Al2PSb (space group R3m), (11-20) surface, 8.2 Å film by HSE06 => mean distance to the nearest neighbour 2.451 Å, distance between the film's outermost nuclei 7.253 Å, shortest distance between two atoms 2.312 Å
tetragonal La₂GeMoO₈ (space group I4̄, no. 82), hole transport by r2SCAN + spin-orbit coupling (remark: The holes are so heavy that they may hop rather than move in bands, which the calculation assumes) => Seebeck coefficient at 600 K (doping 1e+18 per cm³) 838 μV/K, Seebeck coefficient at 600 K (doping 1e+19 per cm³) 639 μV/K, Seebeck coefficient at 600 K (doping 1e+20 per cm³) 441 μV/K, Seebeck coefficient at 600 K (doping 1e+21 per cm³) 242 μV/K
monoclinic ScAs₃Se₆ (space group Pm, no. 6) by r2SCAN+rVV10 => density 4.98 g/cm³, energy above competing phases 17 meV/atom, cohesive energy 3.54 eV/atom
HfAuZn3 (space group Pnma) by r2SCAN => resistivity times mean free path along worst axis 29.9 ×10⁻¹⁶ Ω m²
tetragonal V₅GeSi₂ (space group I4/mcm, no. 140) by r2SCAN => absorption of a small sphere in water (400 to 700 nm) 15 μm²/μm³, absorption of a small sphere in water (700 to 1350 nm) 5.1 μm²/μm³
Ba5Zn2 (space group C2/c) by r2SCAN => volume 47.8 Å³/atom
monoclinic BaMg₃GeN₄ (space group Cm, no. 8), for T = 600 K by r2SCAN => median free path (heat carriers) 17 nm, median speed (heat carriers) 3.0 km/s, median lifetime (heat carriers) 5.8 ps
tetragonal ordered BeTe₀.₆Se₀.₄ (space group I4̄m2, no. 119), hole transport by HSE06 + spin-orbit coupling => Seebeck coefficient at 900 K (doping 1e+18 per cm³) 594 μV/K, Seebeck coefficient at 900 K (doping 1e+19 per cm³) 398 μV/K, Seebeck coefficient at 900 K (doping 1e+20 per cm³) 223 μV/K, Seebeck coefficient at 900 K (doping 1e+21 per cm³) 89 μV/K
Rb3KPo2 (space group P-4m2) by r2SCAN + spin-orbit coupling => valence spin splitting 3 meV, valence spin splitting coefficient α 0.06 eV Å, conduction spin splitting 0.00 meV
Ta7(P2O7)8 (space group P-1) by r2SCAN => net spin moment (with spin-orbit coupling) 2.86 μB per formula unit
YAu8Zn2 (space group C2/m) by r2SCAN => nearest neighbours (Au–Zn) 2.68 Å, nearest neighbours (Y–Au) 2.92 Å
tetragonal HfTaV₂Ge₂ (space group P4mm, no. 99) by PET-OMAD-S (machine-learned potential) => volume 15.5 Å³/atom